Simulation summary

Crystal, Space group, Method, ε′(633 nm), Imaginary part of the dielectric function at 633 nm
NiCoTi₄P₂, "Pm, No. 6", r2SCAN, 4.1, 19
Sn₂Ga₃IrY₃, "P6̄2m, No. 189", r2SCAN, 8.9, 23
Fe4Ni3, I4/mmm, r2SCAN, -4.8, 21
AuPdLaSr, "Amm2, No. 38", r2SCAN, 0.37, 12
AgCu₄Pd₁₅, "P4/mmm, No. 123", r2SCAN, -13, 18
Ba₆SbS₂Cl₃, "C2/m, No. 12", r2SCAN+rVV10, 3.2, 0.50
Ca2Pt4CuAs3, P-4m2, r2SCAN, 0.74, 15
Au₂Ag₃Ca₄, "P3̄m1, No. 164", r2SCAN, -9.9, 9.7
In₃MoHf₄, "P4/mmm, No. 123", r2SCAN, 4.3, 26
RuMnScSi₂, "I4̄m2, No. 119", r2SCAN, 1.3, 22
Sc3ON2, Immm, r2SCAN, -1.4, 0.71
Sn₂Ag₃Sr₂, "C2/m, No. 12", r2SCAN, -4.1, 18
Fe6NiIr, Cmmm, r2SCAN, -2.3, 21
GaAu₂MgSr, "I4̄m2, No. 119", r2SCAN, -18, 12
GaHf₄PN₂, "P6̄m2, No. 187", r2SCAN, 1.8, 19
SnIn₂Sr₂, "C2/m, No. 12", r2SCAN, 3.0, 20
In₂Cu₃Pt₃, "Pmmm, No. 47", r2SCAN, -8.1, 17
ZrRuAu2, P4/mmm, r2SCAN, 17, 51
IrPd₂Te₂, "Ibam, No. 72", r2SCAN, 0.69, 21
La3YAu2, Pmc21, r2SCAN, -6.7, 21
Al₄TaZr, "F4̄3m, No. 216", r2SCAN, 8.2, 27
HfAgB, P-3m1, r2SCAN, -9.8, 17
Ir₂Rh₃V₃, "Immm, No. 71", r2SCAN, -0.16, 49
CoFe₆Ge, "P4/mmm, No. 123", r2SCAN, -2.7, 20
Al₃PdLa₂, "R3̄m, No. 166", r2SCAN, -6.6, 24
Heusler MnPd₂Sb, "Fm3̄m, No. 225", r2SCAN, 2.2, 13
AlB2-type LuB2, P6/mmm, r2SCAN, 4.0, 8.0
SnPt₅Pd₂, "Pbam, No. 55", r2SCAN, -13, 22
ZnAu₆Sr₂Si, "R3̄m, No. 166", r2SCAN, -9.0, 15
Y3SnSe2, Immm, r2SCAN+rVV10, 6.2, 8.7
Ga₂Pt₃Pd₃, "Pmmm, No. 47", r2SCAN, 1.6, 39
Sn₄InPd₃Ba₂, "P4̄m2, No. 115", r2SCAN, -5.1, 16